Calculated properties

Within DFT (r2SCAN), Co₂₅Si₉ (No. 147) is found to have a number of 3d electrons per cobalt atom in filled states of 7.9, an occupied Co 3d band center relative to the Fermi level of -2.38 eV, a number of 3p electrons per silicon atom in filled states of 3.2 and an occupied Si 3p band center relative to the Fermi level of -4.77 eV. Within r²SCAN+U, CrO₆PoSb (No. 163) is found to have a number of 6p electrons per polonium atom in filled states of 1.6, a polonium 6p band centre (filled states only, valence band top at zero) of -5.33 eV, a number of 2p electrons per oxygen atom in filled states of 5.0 and an oxygen 2p band centre (filled states only, valence band top at zero) of -3.28 eV. YFeGa (C2/m) was studied in DFT (r2SCAN), where its number of 4p electrons per gallium atom in filled states equals 2.5 and its occupied Ga 4p band center relative to the Fermi level equals -2.48 eV. BaP₂S₈Te (No. 148) was studied in DFT (r2SCAN), where its number of 5p electrons per barium atom in filled states equals 6.0, its barium 5p band centre (filled states only, valence band top at zero) equals -12.30 eV, its number of 3p electrons per phosphorus atom in filled states equals 2.8, its number of 5s electrons per tellurium atom in filled states equals 2.0, its tellurium 5s band centre (filled states only, valence band top at zero) equals -11.44 eV and its number of 5p electrons per tellurium atom in filled states equals 3.0. Within r²SCAN+rVV10, C₉H₁₃Cl₃N₂O (No. 2) is found to have a number of 2p electrons per nitrogen atom in filled states of 3.7, a nitrogen 2p band centre (filled states only, valence band top at zero) of -5.74 eV, a number of 3p electrons per chlorine atom in filled states of 5.1 and a chlorine 3p band centre (filled states only, valence band top at zero) of -3.72 eV. B₂Ca₂FeRu (No. 115) was studied in r²SCAN+rVV10, where its number of 3d electrons per iron atom in filled states equals 6.8, its occupied Fe 3d band center relative to the Fermi level equals -2.70 eV, its number of 4d electrons per ruthenium atom in filled states equals 7.3, its occupied Ru 4d band center relative to the Fermi level equals -3.41 eV, its number of 2p electrons per boron atom in filled states equals 2.7 and its occupied B 2p band center relative to the Fermi level equals -3.19 eV. K₂Mn₃O₇ (No. 2) was studied in r²SCAN+U, where its number of 3p electrons per potassium atom in filled states equals 5.9, its potassium 3p band centre (filled states only, valence band top at zero) equals -12.28 eV, its number of 3d electrons per manganese atom in filled states equals 4.8, its manganese 3d band centre (filled states only, valence band top at zero) equals -4.03 eV, its number of 2p electrons per oxygen atom in filled states equals 4.9 and its oxygen 2p band centre (filled states only, valence band top at zero) equals -2.93 eV. Fe₂Re₃ (No. 213) was studied in DFT (r2SCAN), where its number of 5d electrons per rhenium atom in filled states equals 6.0, its occupied Re 5d band center relative to the Fermi level equals -3.45 eV, its number of 3d electrons per iron atom in filled states equals 6.7 and its occupied Fe 3d band center relative to the Fermi level equals -2.77 eV. C₁₀H₁₂F₈ (No. 14) was studied in r²SCAN+rVV10, where its number of 2p electrons per carbon atom in filled states equals 2.6, its carbon 2p band centre (filled states only, valence band top at zero) equals -3.73 eV, its number of 1s electrons per hydrogen atom in filled states equals 0.7, its hydrogen 1s band centre (filled states only, valence band top at zero) equals -3.69 eV, its number of 2p electrons per fluorine atom in filled states equals 5.4 and its fluorine 2p band centre (filled states only, valence band top at zero) equals -4.17 eV. TlEuS2 (R-3m) was studied in r²SCAN+rVV10, where its number of 6s electrons per thallium atom in filled states equals 1.8, its occupied Tl 6s band center relative to the Fermi level equals -3.88 eV, its number of 6p electrons per thallium atom in filled states equals 0.9, its number of 5d electrons per europium atom in filled states equals 1.7, its number of 4f electrons per europium atom in filled states equals 6.5 and its occupied Eu 4f band center relative to the Fermi level equals -0.80 eV. PIO4 (C2/c) was studied in DFT (r2SCAN), where its number of 3p electrons per phosphorus atom in filled states equals 1.0, its phosphorus 3p band centre (filled states only, valence band top at zero) equals -5.83 eV, its number of 5p electrons per iodine atom in filled states equals 3.2, its iodine 5p band centre (filled states only, valence band top at zero) equals -3.48 eV, its number of 2p electrons per oxygen atom in filled states equals 4.9 and its oxygen 2p band centre (filled states only, valence band top at zero) equals -3.66 eV. Au₃La₂PdSn₂ (No. 156) was studied in DFT (r2SCAN), where its number of 5d electrons per lanthanum atom in filled states equals 2.1, its occupied La 5d band center relative to the Fermi level equals -2.66 eV, its number of 4f electrons per lanthanum atom in filled states equals 0.2, its occupied La 4f band center relative to the Fermi level equals -2.27 eV, its number of 4d electrons per palladium atom in filled states equals 9.3 and its occupied Pd 4d band center relative to the Fermi level equals -2.89 eV. Li₅PaSe₅ (No. 12) was studied in DFT (r2SCAN), where its number of 6d electrons per protactinium atom in filled states equals 2.9, its number of 5f electrons per protactinium atom in filled states equals 1.7, its protactinium 5f band centre (filled states only, valence band top at zero) equals -1.11 eV, its number of 4p electrons per selenium atom in filled states equals 4.8 and its selenium 4p band centre (filled states only, valence band top at zero) equals -1.68 eV. Ni₂Sn₂Y (No. 129) was studied in DFT (r2SCAN), where its number of 5p electrons per tin atom in filled states equals 3.0 and its occupied Sn 5p band center relative to the Fermi level equals -3.28 eV. Within DFT (r2SCAN), BaIn₃RhSn (No. 51) is found to have a number of 5p electrons per indium atom in filled states of 2.1, an occupied In 5p band center relative to the Fermi level of -3.07 eV, a number of 5s electrons per tin atom in filled states of 1.4, an occupied Sn 5s band center relative to the Fermi level of -7.38 eV, a number of 5p electrons per tin atom in filled states of 2.7 and an occupied Sn 5p band center relative to the Fermi level of -3.17 eV. Cu₆Ni₅Zn (No. 65) was studied in DFT (r2SCAN), where its number of 3d electrons per nickel atom in filled states equals 9.0, its occupied Ni 3d band center relative to the Fermi level equals -1.39 eV, its number of 3d electrons per copper atom in filled states equals 9.8, its occupied Cu 3d band center relative to the Fermi level equals -2.90 eV, its number of 3d electrons per zinc atom in filled states equals 10 and its occupied Zn 3d band center relative to the Fermi level equals -7.57 eV. Within DFT (r2SCAN), B₆Ce₄Fe₃ (No. 166) is found to have a number of 5d electrons per cerium atom in filled states of 2.5, an occupied Ce 5d band center relative to the Fermi level of -2.51 eV, a number of 4f electrons per cerium atom in filled states of 1.1, an occupied Ce 4f band center relative to the Fermi level of -0.78 eV, a number of 3d electrons per iron atom in filled states of 6.6 and an occupied Fe 3d band center relative to the Fermi level of -2.51 eV. Within DFT (r2SCAN), Al₄Ir₃La₂Pt (No. 115) is found to have a number of 5d electrons per lanthanum atom in filled states of 2.1, an occupied La 5d band center relative to the Fermi level of -2.97 eV, a number of 4f electrons per lanthanum atom in filled states of 0.2, an occupied La 4f band center relative to the Fermi level of -2.19 eV, a number of 5d electrons per iridium atom in filled states of 8.2 and an occupied Ir 5d band center relative to the Fermi level of -2.84 eV. BiIn₂Mg₉ (No. 123) was studied in DFT (r2SCAN), where its number of 5s electrons per indium atom in filled states equals 1.7, its occupied In 5s band center relative to the Fermi level equals -5.64 eV, its number of 5p electrons per indium atom in filled states equals 3.6, its occupied In 5p band center relative to the Fermi level equals -2.48 eV, its number of 6s electrons per bismuth atom in filled states equals 1.9 and its occupied Bi 6s band center relative to the Fermi level equals -11.49 eV. Within DFT (r2SCAN), AgBa₆Sr₂ (No. 187) is found to have a number of 5p electrons per barium atom in filled states of 6.0, an occupied Ba 5p band center relative to the Fermi level of -14.64 eV, a number of 4d electrons per silver atom in filled states of 9.9 and an occupied Ag 4d band center relative to the Fermi level of -4.96 eV. Within DFT (r2SCAN), Ba4Cd3Tl (I4/mmm) is found to have a number of 6p electrons per thallium atom in filled states of 3.2 and an occupied Tl 6p band center relative to the Fermi level of -0.86 eV. Within DFT (r2SCAN), CaAuGa3 (Cmcm) is found to have a number of 5d electrons per gold atom in filled states of 9.6, an occupied Au 5d band center relative to the Fermi level of -5.34 eV, a number of 4s electrons per gallium atom in filled states of 1.2, an occupied Ga 4s band center relative to the Fermi level of -6.46 eV, a number of 4p electrons per gallium atom in filled states of 2.4 and an occupied Ga 4p band center relative to the Fermi level of -3.47 eV. Within DFT (r2SCAN), TaTc (No. 221) is found to have a number of 5d electrons per tantalum atom in filled states of 3.8, an occupied Ta 5d band center relative to the Fermi level of -3.05 eV, a number of 4d electrons per technetium atom in filled states of 6.2 and an occupied Tc 4d band center relative to the Fermi level of -2.79 eV. Within r²SCAN+U, BaYCoMnO5 (P4mm) is found to have a number of 3d electrons per manganese atom in filled states of 5.0, an occupied Mn 3d band center relative to the Fermi level of -4.09 eV, a number of 2p electrons per oxygen atom in filled states of 5.1 and an occupied O 2p band center relative to the Fermi level of -3.64 eV.